compound & symmetry & method & remark & result \\
\hline
IrFeNpU & F-43m, cubic & DFT-r2SCAN & - & total magnetic moment 2.02 μB/formula unit \\
IrSrSi3 & I4mm, tetragonal & DFT-PBE & - & total magnetic moment 0.00 μB per formula unit \\
Ir2Mg2Ge & Immm, orthorhombic & DFT-PBEsol & - & net moment 0.00 μB per formula unit \\
CuGe2P3 & Imm2, orthorhombic & r2SCAN+rVV10 & - & total magnetic moment 0.00 μB per formula unit \\
OsSr2KO5 & Immm, orthorhombic & DFT-r2SCAN & - & magnetic moment per formula unit 0.00 μB \\
Ni3CoS4 & P-43m, cubic & DFT-PBEsol & - & magnetic moment per formula unit 1.38 μB \\
Nb2CaSe4 & Pbcm, orthorhombic & DFT-r2SCAN & - & total magnetic moment 0.00 μB/formula unit \\
EuY3(PO4)4 & Cm & DFT-r2SCAN & - & magnetic moment 0.00 μB per formula unit \\
TiZr3Hf5 & P63/mcm, hexagonal & DFT-r2SCAN & - & magnetic moment 0.00 μB per formula unit \\
BiPt3Sb2 & Cmcm, orthorhombic & DFT-PBEsol & - & magnetic moment 0.00 μB per formula unit \\
Fe2Ir2Mn2AlGa & P-4m2 & DFT-r2SCAN & another spin order may be lower & magnetic moment 13.94 μB/formula unit \\
BaNd2Mn2O7 & I4/mmm & DFT-r2SCAN & 4f moments left out; the magnetic order is undecided & total magnetic moment 8.00 μB per formula unit \\